Calculated properties

r2SCAN+SOC run on K3Ta3O6(BO3)2 (space group P-62m) finished: valence spin splitting = 0.00 meV, conduction spin splitting = 0.00 meV
r2SCAN+SOC run on Sn₂TeAt₂ (space group R3̄m, rhombohedral) finished: valence spin splitting = 0.00 meV, valence spin splitting coefficient α = 0.00 eV Å, conduction spin splitting = 0.00 meV, conduction spin splitting coefficient α = 0.00 eV Å